Computed values

Q: What does r²SCAN+U give for monoclinic BiCoO(PO₄) (#14)?
A: The electron effective mass is 46.00 m₀.